DFT results

| Crystal | Symmetry | Method | Result |
|---|---|---|---|
| ScGa2Y3N6 | Cm, no. 8 | PBEsol | unit cell volume 352.1 Å³; number of atoms in the cell 24; volume per atom 14.67 Å³ |
| ordered Ge0.25Si0.75O2 | Cmmm, no. 65 | PET-OMAD-S (machine-learned potential) | unit cell volume (24 atoms) 197.7 Å³ |